First-principles data

According to DFT-r2SCAN, NiCu₄Ga (C2/m) has a cell volume V of 139.8 Å³ and a number of atoms in the cell of 12.

According to DFT-PBEsol, MgCd₂S₃ (P3̄m1) has a unit-cell volume of 114.1 Å³ and a number of atoms in the cell of 6.

According to DFT-r2SCAN, BeCdSn₂P₄ (I4̄) has a cell volume (Z = 2) of 360.5 Å³ and a volume per atom of 22.53 Å³.

According to optB88-vdW, AuInSSe (I212121) has a cell volume V (Z = 4) of 428.1 Å³.